Calculated properties

Formula	Symmetry	Method	Remark	Result
non-crystalline As$_{30}$Sb$_{20}$S$_{26}$Se$_{24}$	-	r2SCAN	a learned potential made the glass	low-frequency dielectric constant 16.6
Tl2SmDyS4	P2/m	r2SCAN+rVV10	-	distance between the nearest dysprosium and sulfur atoms 2.75 Å; distance between the nearest samarium and sulfur atoms 2.79 Å; distance between the nearest thallium and sulfur atoms 3.20 Å